Computed values

DFT (PBEsol) run on umangite (Cu3Se2) finished: conventional cell volume = 166.8 Å³, number of formula units Z = 2
DFT (PBE) run on Sr2ScNbO6 (P4/mmm) finished: unit cell volume (Z = 1) = 136.2 Å³
DFT-LDA run on Cs2BrClF2 (I4mm, no. 107) finished: cell volume (Z = 2) = 309.2 Å³, volume per atom = 25.76 Å³
SCAN+rVV10 run on Hf4N (Pm-3m, no. 221) finished: unit cell volume (5 atoms) = 87.89 Å³
DFT (r2SCAN) run on NaB6C (Amm2, no. 38) finished: volume of the unit cell (32 atoms) = 256.7 Å³, volume per atom = 8.023 Å³
r²SCAN+U run on NiAl2O4 (Pnma, no. 62) finished: unit cell volume = 271.6 Å³, number of atoms in the cell = 28
hybrid DFT (HSE06) run on ErBO3 (C2/c, no. 15) finished: unit cell volume = 634.2 Å³, number of formula units Z = 12
DFT (r2SCAN) run on Mo4Pd3Pt5 (C2, no. 5) finished: volume of the conventional unit cell (24 atoms) = 361.1 Å³
DFT (PBEsol) run on Ga3Al2P3Sb2 (Imm2) finished: unit-cell volume = 465.7 Å³, number of formula units Z = 2
HSEsol run on Nb4MoC2N3 (P-6m2, no. 187) finished: unit cell volume (10 atoms) = 105.1 Å³
r²SCAN+rVV10 run on Y4MnS7 (Cm) finished: cell volume V (24 atoms) = 522.7 Å³
DFT (r2SCAN) run on Ru3CN2 (Amm2, no. 38) finished: volume of the conventional unit cell = 127.8 Å³, number of formula units Z = 2, volume per atom = 10.65 Å³